With DFT (r2SCAN), we obtain for Cs3Sr(BO3)2 (P-3m1) a mean Cs Bader volume of 34.5 Å³, a mean Sr Bader volume of 17.0 Å³, a mean B Bader volume of 1.7 Å³ and a mean O Bader volume of 17.9 Å³.

With hybrid DFT (HSE06), we obtain for trigonal Sn4VS10 (P-3m1) (remark: doubtful: it includes the strain energy of another functional's geometry) a ΔH_f of -0.5 eV atom⁻¹.

With DFT (r2SCAN), we obtain for trigonal InMg2Sr3 (P-3m1) a theoretical band-gap energy of 0.0 eV.

Calculations on Rb2PdBr3I (Amm2) with PET-MAD-S 1.6+D3(BJ) (machine-learned potential) yield a ΔH_f of -1.5 eV atom⁻¹.

Calculations on the (210) facet of cubic PtMo3N (Pm-3m) with DFT (r2SCAN) yield a WF of 4.1 eV.

With DFT (r2SCAN), we obtain for tetragonal ordered Li2Mg0.5Zn0.5Pt (P-4m2) an electric field gradient (EFG) V_zz at magnesium nuclei of -0.22 ×10²¹ V/m², an asymmetry parameter η of the Mg EFG tensor of 0.00, an absolute value of the nuclear quadrupole coupling constant of magnesium of 1.04 MHz, a highest-frequency Mg NQR line of 0.311 MHz, an electric field gradient (EFG) V_zz at zinc nuclei of 0.13 ×10²¹ V/m² and an asymmetry parameter η of the Zn EFG tensor of 0.00.

Calculations on the (0001) facet of rhombohedral Sn2Ni2TiSc (R3m) (spin-restricted) with DFT (r2SCAN) yield a surface energy σ of 1.5 J/m^2.

Calculations on electrons in Cu2ZnSiTe2Se2 (Fmm2) with r²SCAN+SOC (remark: The undoped crystal's own electrons and holes change the coefficient by 10 μV/K or more up to 10¹⁸ per cm³ at 600 K and up to 10¹⁹ at 900 K, and the second set's often at heavier doping and lower temperature too. Those values hang on the gap, and on giving electrons and holes the same relaxation time. r2SCAN usually makes a gap too narrow. HSE06 gives these bands a gap of 0.85 eV) yield a maximum PF/τ at 300 K with a Seebeck coefficient of at least 100 μV/K in magnitude of 2.4 ×10¹⁰ W/(m K² s), a maximum PF/τ at 600 K with a Seebeck coefficient of at least 100 μV/K in magnitude of 8.9 ×10¹⁰ W/(m K² s) and a maximum PF/τ at 900 K with a Seebeck coefficient of at least 100 μV/K in magnitude of 20 ×10¹⁰ W/(m K² s).

Calculations on orthorhombic Ba3(BO3)2 (barium orthoborate) (Pnnm) with DFT (r2SCAN) yield a G of 18.7 GPa, an E of 51.5 GPa, a transverse contraction ratio of 0.38, a volumetric mass density of 4.68 g/cm³, a bulk modulus of 69.3 GPa and a universal anisotropy factor A_U of 2.7.

With DFT (r2SCAN), we obtain for rhombohedral Ir4Pb3O14 (R-3m) a ΔH_f of -1.0 eV atom⁻¹.

With DFT-PBEsol, we obtain for cubic BiNa2K (Fm-3m) (remark: without LO-TO splitting) a highest optical phonon frequency at Γ of 147 cm^-1.

Calculations on monoclinic Sn4PdSe3 (Pm) with r²SCAN+rVV10 yield a volume-normalised absorption cross-section of a small spherical particle in water over 400–700 nm of 9.8 μm²/μm³ and a volume-normalised absorption cross-section of a small spherical particle in water over 700–1350 nm of 3.4 μm²/μm³.

Calculations on the (10-10) facet of trigonal VHf2C3 (P-3m1) (5.5 Å thin film) with DFT (r2SCAN) yield a surface energy σ of 3.3 J/m^2.

Calculations on monoclinic TcMnO4Br (C2/m) with r²SCAN+U shifted to the HSE06 gap yield a real part of the refractive index at 589 nm with the electric field 4° off the b axis of 2.29, a refractive index at 589 nm at 10° to the c axis of 2.38 and a refractive index at 589 nm in a direction 39° from the a axis of 2.43.

Calculations on Y2Au3GaAl4 (P-4m2) with DFT (r2SCAN) yield a NN Au–Al separation of 2.44 Å, a NN Ga–Al separation of 2.58 Å and a NN Y–Al separation of 3.22 Å.

With DFT (r2SCAN), we obtain for trigonal InMg2Ca6 (P-3m1) a D(E_F) of 0.94 per eV per atom.